Calculated properties

| Formula | Symmetry | Case | Theory | Remark | Lattice thermal conductivity within one 100 nm grain (a) [W/(m K)] | Lattice thermal conductivity within one 100 nm grain (b) [W/(m K)] | Lattice thermal conductivity within one 100 nm grain (c) [W/(m K)] |
|---|---|---|---|---|---|---|---|
| MnTaO4 | P-1 | at 300 K | r2SCAN+U | - | 5.2 | 6.7 | 4.2 |
| CrSnRuO6 | P4_2nm, no. 102 | temperature: 300 K | r2SCAN+U | - | 11 | 11 | 12 |
| Cu2MnSnTe4 | I-42m, no. 121 | temperature: 300 K | r2SCAN+rVV10 | - | 3.2 | 3.2 | 2.5 |
| La13Gd3O24 | C2, no. 5 | temperature: 600 K | r2SCAN | - | 2.3 | 2.4 | 2.4 |
| Zn3(BO3)(PO4) | Cm | at 600 K | r2SCAN | - | 1.1 | 1.0 | 1.3 |
| MnInCrO4 | Imma | at 600 K | r2SCAN+U | - | 5.9 | 5.5 | 4.8 |
| La2CuP2O | C2/m | at 300 K | r2SCAN | - | 2.1 | 5.2 | 2.4 |
| CaLaPS | R3m, no. 160 | temperature: 300 K | r2SCAN+rVV10 | - | 5.5 | 5.5 | 2.6 |
| Zn3In2Se6 | R3, no. 146 | temperature: 600 K | r2SCAN+rVV10 | - | 1.3 | 1.3 | 1.3 |
| SrAuO2 | C2/m, no. 12 | temperature: 600 K | r2SCAN | - | 3.4 | 1.8 | 1.9 |
| BiAlO3 | R-3, no. 148 | temperature: 300 K | r2SCAN+rVV10 | - | 9.5 | 9.5 | 1.3 |
| BaYCuTe3 | Cmcm | at 300 K | r2SCAN+rVV10 | - | 2.0 | 0.67 | 1.1 |
| CeSe2S | P2_1/m, no. 11 | temperature: 300 K | r2SCAN+rVV10 | - | 2.3 | 2.1 | 0.42 |
| CrP2S6 | R3, no. 146 | temperature: 600 K | r2SCAN+rVV10 | metallic, and in good metals electrons carry most of the heat; the lattice part leaves out scattering by electrons, so may be too high | 3.9 | 3.9 | 0.66 |
| MgGa2Te4 | R-3m, no. 166 | temperature: 600 K | r2SCAN+rVV10 | - | 2.1 | 2.1 | 0.35 |
| LiTiO(PO4) | Pnma | at 300 K | r2SCAN | - | 2.6 | 3.5 | 2.4 |